MnGe (space group P6/mmm, hexagonal) was studied in MACE-MPA-0 (machine-learned potential), where its volume of the conventional unit cell equals 89.84 Å³ and its number of atoms in the cell equals 6.
Within PBEsol, Pd<sub>2</sub>Ge<sub>3</sub> (space group Pnma, orthorhombic) is found to have a volume of the conventional unit cell of 336.5 Å³ and a number of atoms in the cell of 20.